Computed values

Task: estimate the r2SCAN+rVV10 result for Tl7RuP8O16F16 (space group C2/m).
Answer: volume of the unit cell 1531 Å³ and number of formula units Z 2

Task: estimate the PBEsol result for orthorhombic VTiSi4 (space group F222, No. 22).
Answer: volume of the unit cell 316.0 Å³ and number of formula units Z 4

Task: estimate the MACE-MPA-0 (machine-learned potential) result for tetragonal Sr2IrH5 (space group I4mm, No. 107).
Answer: volume of the unit cell (16 atoms) 225.2 Å³

Q: What does PBEsol give for MnIrP8 (space group C2/c)?
A: The volume of the unit cell (40 atoms) is 603.6 Å³.

Q: What does r2SCAN give for tetragonal Mo4PdSi5 (space group P4/mmm, No. 123)?
A: The volume of the unit cell is 139.2 Å³ and the number of formula units Z is 1.

Q: What does PBEsol give for Ti2Fe7 (space group Fmmm)?
A: The volume of the unit cell is 422.2 Å³ and the number of atoms in the cell is 36.

Task: estimate the PBE result for tetragonal Zn8La4C4As3P (space group I4mm, No. 107).
Answer: volume of the unit cell 765.9 Å³ and number of formula units Z 2

Task: estimate the PBEsol result for orthorhombic BaLaSi2 (space group Cmcm, No. 63).
Answer: volume of the unit cell (16 atoms) 445.6 Å³

Task: estimate the r2SCAN result for rocksalt CsCl (space group Fm-3m, No. 225).
Answer: volume of the unit cell (Z = 4) 343.4 Å³

Task: estimate the r2SCAN+rVV10 result for tetragonal Li5In10As (space group P4/mmm, No. 123).
Answer: volume of the unit cell (Z = 1) 345.6 Å³ and volume per atom 21.60 Å³

Q: What does r2SCAN+rVV10 give for orthorhombic SnIBr (space group Imma, No. 74)?
A: The volume of the unit cell is 459.8 Å³ and the number of atoms in the cell is 12.

Task: estimate the r2SCAN+U result for monoclinic CoMnF4 (space group P2/m, No. 10).
Answer: volume of the unit cell (12 atoms) 147.1 Å³

Task: estimate the r2SCAN result for Ti2InN MAX phase.
Answer: volume of the unit cell (Z = 2) 114.8 Å³

Task: estimate the PET-OMAD-S (machine-learned potential) result for tetragonal Mg2ZnO3 (space group I4/mmm, No. 139).
Answer: volume of the unit cell 114.0 Å³, number of formula units Z 2 and volume per atom 9.499 Å³

Q: What does r2SCAN give for orthorhombic BaNi5Si3 (space group Cmcm, No. 63)?
A: The volume of the unit cell is 525.2 Å³ and the number of atoms in the cell is 36.

Q: What does PBEsol give for cubic FePtPdCu (space group F-43m, No. 216)?
A: The volume of the unit cell is 213.0 Å³ and the number of atoms in the cell is 16.

Q: What does HSE06 give for tetragonal AlP (space group P4_2/mnm, No. 136)?
A: The volume of the unit cell (Z = 4) is 172.0 Å³.

Q: What does PBEsol give for cubic Sn2LaNbO6 (space group Fm-3m, No. 225)?
A: The volume of the unit cell (40 atoms) is 625.7 Å³ and the volume per atom is 15.64 Å³.

Task: estimate the PET-OMAD-S (machine-learned potential) result for orthorhombic Mg3PSb (space group Pmm2, No. 25).
Answer: volume of the unit cell 124.9 Å³, number of formula units Z 1 and volume per atom 24.98 Å³

Q: What does PBEsol give for CaCo2As2 (space group P-3m1)?
A: The volume of the unit cell (Z = 1) is 85.07 Å³ and the volume per atom is 17.01 Å³.

Q: What does r2SCAN give for Nb8Ga (space group Fmmm)?
A: The volume of the unit cell is 638.3 Å³ and the number of atoms in the cell is 36.

Task: estimate the PET-OMAD-S (machine-learned potential) result for tetragonal IrRhGe4 (space group P4/mmm, No. 123).
Answer: volume of the unit cell (6 atoms) 101.7 Å³

Q: What does rVV10 give for alpha-Bi2O3 (space group P2_1/c, No. 14)?
A: The volume of the unit cell (20 atoms) is 341.0 Å³ and the volume per atom is 17.05 Å³.

Q: What does PBEsol give for monoclinic Pd2CuSn2 (space group C2/m, No. 12)?
A: The volume of the unit cell (Z = 2) is 181.3 Å³.

Task: estimate the r2SCAN result for monoclinic CsCdGaP2 (space group C2/m, No. 12).
Answer: volume of the unit cell 570.7 Å³, number of formula units Z 4 and volume per atom 28.53 Å³

Task: estimate the r2SCAN result for rhombohedral YCd (space group R-3m, No. 166).
Answer: volume of the unit cell (hexagonal axes) 156.7 Å³ and number of formula units Z 3

Q: What does MACE-MPA-0 (machine-learned potential) give for hexagonal PdPtFe6 (space group P-6m2, No. 187)?
A: The volume of the unit cell (8 atoms) is 104.8 Å³.

Q: What does OFR2 give for InGeSb (space group P63mc)?
A: The volume of the unit cell is 154.6 Å³ and the number of formula units Z is 2.

Task: estimate the r2SCANh result for triclinic WHfTiO6 (space group P1, No. 1).
Answer: volume of the unit cell 180.4 Å³ and number of formula units Z 1

Q: What does CHGNet 0.3.0+D3(BJ) (machine-learned potential) give for RbNaF2 (space group R-3m)?
A: The volume of the unit cell (hexagonal axes) is 204.6 Å³, the number of formula units Z is 3 and the volume per atom is 17.05 Å³.

Task: estimate the r2SCAN+D3(BJ) result for tetragonal SrAcGaO4 (space group I4mm, No. 107).
Answer: volume of the unit cell (14 atoms) 191.7 Å³ and volume per atom 13.69 Å³

Q: What does HSE06 give for BiSb3 (space group R-3m)?
A: The volume of the unit cell (hexagonal axes, Z = 6) is 785.4 Å³.